1. TmCuSn in P63/mmc: r²SCAN imaginary dielectric function ε2 (interband only) at 0.5 eV 12, imaginary dielectric function ε2 (interband only) at 0.75 eV 31, imaginary dielectric function ε2 (interband only) at 1 eV 49, imaginary dielectric function ε2 (interband only) at 1.25 eV 25, imaginary dielectric function ε2 (interband only) at 1.5 eV 22, imaginary dielectric function ε2 (interband only) at 2 eV 16
2. Zn3BeS4 in P-43m, (110) surface, ending in S over 2 Zn, from the bulk band edges: HSE conduction band minimum below the vacuum level 2.74 eV